trigonal GaAlWO₆ (gallium aluminum tungsten oxide) [P-31c] was studied in HSE06+BSE, where its ground-state direct-exciton binding energy equals 0.825 eV, its lowest optically allowed excitonic transition energy equals 3.614 eV and its refractive index at 589 nm including excitonic effects equals 2.318.
monoclinic LiCrAmF₆ (lithium chromium americium fluoride) [P2₁/c] was studied in r2SCAN+U, where its total magnetic moment per atom equals 1.1 μB/atom.
amorphous Si₄₉Te₅₁ was studied in r2SCAN+rVV10 (remark: a learned potential made the glass; this method failed its lab check; its conductivities tend to be low), where its AF thermal conductivity at 100 K equals 0.114 W m-1 K-1, its AF thermal conductivity at 150 K equals 0.124 W m-1 K-1, its AF thermal conductivity at 200 K equals 0.130 W m-1 K-1, its AF thermal conductivity at 250 K equals 0.133 W m-1 K-1, its AF thermal conductivity at 400 K equals 0.138 W m-1 K-1 and its AF thermal conductivity at 500 K equals 0.139 W m-1 K-1.
cubic TiRhBi intermetallic [F-43m] was studied in r2SCAN meta-GGA, where its titanium 3d occupation number per atom equals 2.8, its band center ε_3d − E_VBM of occupied Ti states equals -1.65 eV, its rhodium 4d occupation number per atom equals 8.4, its band center ε_4d − E_VBM of occupied Rh states equals -2.82 eV, its bismuth 6s occupation number per atom equals 1.6 and its band center ε_6s − E_VBM of occupied Bi states equals -11.51 eV.
Within r2SCAN meta-GGA, orthorhombic BaRu₂Ge₂ (barium ruthenium germanide) [Fddd] is found to have an avg. Bader charge (Ba) of 1.33 e, an avg. Bader charge (Ru) of -0.57 e and an avg. Bader charge (Ge) of -0.10 e.
Within DFT (PBEsol), B2 RuAl [Pm-3m] (+1.5% shear strain between [001] and [110]) is found to have a lowest optical phonon frequency at Γ (imaginary shown as negative) of 312.6 cm^-1.
SrPdAu [Imma] was studied in r2SCAN meta-GGA, where its bulk modulus B equals 87 GPa.
orthorhombic Sn₇C₃ (tin carbide) [Imm2] was studied in DFT (PBEsol), where its lowest optical phonon frequency at Γ (imaginary shown as negative) equals 18.15 cm^-1.
tetragonal V₃Al intermetallic [P4/mmm] ((100) in-plane biaxial strain of -0.8%) was studied in DFT (PBEsol), where its lowest optical phonon frequency at Γ (imaginary shown as negative) equals 184.1 cm^-1.
A neutral Al-on-Ga antisite (9-fold site) in Sc4Ga5Al [P4/m] (30-atom cell, from the pure elements) was studied in DFT-LDA (remark: doubtful: it includes the strain energy of another functional's geometry), where its formation energy equals 0.5 eV.
tetragonal copper(I) telluride [P4/nmm] was studied in rVV10, where its calculated band-gap energy equals 0.0 eV. Measurements on Cu2Te (phase not stated) find an optical gap of 1.08 eV.
amorphous As₄₃Sb₉Se₄₈ was studied in HSE06 hybrid DFT (remark: a learned potential made the glass), where its calculated E_g excluding tail states equals 2.010 eV.